Calculated properties

hexagonal SiO2 (space group P6222, #180) | DFT (r2SCAN) | conventional cell volume 122.8 Å³ | number of formula units Z 3
hexagonal SnTaS2 (space group P63/mmc, #194) | r2SCAN+rVV10 | conventional cell volume 166.0 Å³ | number of formula units Z 2 | volume per atom 20.75 Å³
cubic Ti6ZnSn (space group Pm-3, #200) | DFT (r2SCAN) | conventional cell volume 136.5 Å³ | number of atoms in the cell 8
face-centered cubic Ta | DFT (r2SCAN) | conventional cell volume 74.66 Å³ | number of atoms in the cell 4
orthorhombic LaNi2Pt3 (space group Cmmm, #65) | SevenNet-l3i5 (machine-learned potential) | conventional cell volume 207.8 Å³ | number of formula units Z 2 | volume per atom 17.32 Å³
orthorhombic ZnSb (space group Pbca, #61) | DFT (PBEsol) | conventional cell volume (16 atoms) 380.9 Å³
tetragonal MgSnN2 (space group I-42d, #122) | r2SCAN+rVV10 | conventional cell volume (16 atoms) 221.4 Å³ | volume per atom 13.84 Å³
tetragonal Sr2ZnN2 (space group I4/mmm, #139) | PW91 | conventional cell volume 192.5 Å³ | number of formula units Z 2
tetragonal Rh2NiIn4 (space group I4/mmm, #139) | DFT (PBEsol) | conventional cell volume (14 atoms) 249.1 Å³
Pt3Zn3Sn2 (space group Pmm2) | DFT (r2SCAN) | conventional cell volume (8 atoms) 133.5 Å³ | volume per atom 16.68 Å³
NiAs-type NbS (space group P63/mmc, #194) | DFT (r2SCAN) | conventional cell volume (4 atoms) 62.44 Å³
cubic GaAlO3 (space group Pm-3m, #221) | MS2 | conventional cell volume (Z = 1) 47.59 Å³
hexagonal Mg3Rh (space group P63/mmc, #194) | DFT (r2SCAN) | conventional cell volume 148.9 Å³ | number of formula units Z 2
rhombohedral KLi2Gd2As3 (space group R-3m, #166) | DFT (r2SCAN) | conventional cell volume (hexagonal axes, Z = 3) 568.8 Å³
tetragonal Y2SiTe (space group P4/mmm, #123) | HSEsol | conventional cell volume (Z = 1) 105.0 Å³ | volume per atom 26.26 Å³
ZrGeO4 (space group I41/a) | DFT-LDA | conventional cell volume 246.5 Å³ | number of atoms in the cell 24
rhombohedral Mo2WB6 (space group R-3m, #166) | AM05 | conventional cell volume (hexagonal axes, Z = 3) 233.2 Å³ | volume per atom 8.639 Å³
trigonal Cd2SeTe (space group P3m1, #156) | Stillinger-Weber (force field) | conventional cell volume (4 atoms) 122.9 Å³
MoRu9 (space group P-6m2) | DFT (r2SCAN) | conventional cell volume 137.0 Å³ | number of formula units Z 1
tetragonal IrOF4 (space group I4/m, #87) | DFT (r2SCAN) | conventional cell volume 160.3 Å³ | number of atoms in the cell 12
NiAs-type CrTe | DFT (PBE) | conventional cell volume 92.72 Å³ | number of formula units Z 2
trigonal SrBi2S6 (space group P-31m, #162) | r2SCAN+D3(BJ) | conventional cell volume 248.2 Å³ | number of atoms in the cell 9
orthorhombic HfZrTi6Ge4 (space group Amm2, #38) | DFT (r2SCAN) | conventional cell volume 409.9 Å³ | number of formula units Z 2
rhombohedral B5P3Sb2 (space group R3m, #160) | DFT (PBEsol) | conventional cell volume (hexagonal axes, Z = 3) 419.7 Å³